- orthorhombic SrNi<sub>5</sub>Ge<sub>3</sub> (Cmcm): r2SCAN formation enthalpy -0.4 eV per atom
- Ca(BF4)F (C2/c): r2SCAN boron 2p occupation number per atom 0.8, mean energy of the filled boron 2p states measured from the valence band edge -5.46 eV, fluorine 2p occupation number per atom 5.6, mean energy of the filled fluorine 2p states measured from the valence band edge -2.58 eV